skutterudite Ge₃Ir₂Se₃; perturbation theory (r2SCAN); ion-clamped dielectric constant passed to AMSET 13.7
TlGaO₂ (space group Ima2, #46); perturbation theory (r2SCAN); ion-clamped dielectric constant passed to AMSET 5.2
Tl₂Ni₂O₇ (space group Imma, #74); perturbation theory (r2SCAN+U); ion-clamped dielectric constant passed to AMSET 12.7
BiThNSe₂ (space group P4/nmm, #129), temperature: 600, bands: hse06, carriers: holes, doping: 19; perturbation theory (r2SCAN); ion-clamped dielectric constant passed to AMSET 16.7
orthorhombic Zr₃N₄; perturbation theory (r2SCAN); ion-clamped dielectric constant passed to AMSET 9.6
α-Bi₂Te₃; perturbation theory (r2SCAN); ion-clamped dielectric constant passed to AMSET 24.0
Ga₄GeSb₂Te (space group I4̄, #82), temperature: 600, bands: hse06, carriers: holes, doping: 19; perturbation theory (r2SCAN); ion-clamped dielectric constant passed to AMSET 14.5
Bi2CuSe3Cl (space group C2/m), temperature: 900, bands: hse06, carriers: electrons, doping: 19; perturbation theory (r2SCAN); ion-clamped dielectric constant passed to AMSET 12.2
OsSi2 (space group Cmce), temperature: 900, bands: hse06, carriers: electrons, doping: 19; perturbation theory (r2SCAN); ion-clamped dielectric constant passed to AMSET 15.4
Cu₄TiSe₄ (space group R3m, #160), temperature: 300, bands: hse06, carriers: electrons, doping: 19; perturbation theory (r2SCAN); ion-clamped dielectric constant passed to AMSET 10.5
CdTe₃ (space group C2/c, #15), temperature: 600, bands: hse06, carriers: holes, doping: 19; perturbation theory (r2SCAN); ion-clamped dielectric constant passed to AMSET 30.7
BaCaSn (space group Pnma, #62), temperature: 900, bands: hse06, carriers: electrons, doping: 19; perturbation theory (r2SCAN); ion-clamped dielectric constant passed to AMSET 14.2
BaYCuTe₃ (space group Cmcm, #63); perturbation theory (r2SCAN); ion-clamped dielectric constant passed to AMSET 8.1
Ag₃Au₃Nb₂Te₈ (space group R3m, #160), temperature: 300, bands: hse06, carriers: holes, doping: 19; perturbation theory (r2SCAN); ion-clamped dielectric constant passed to AMSET 8.6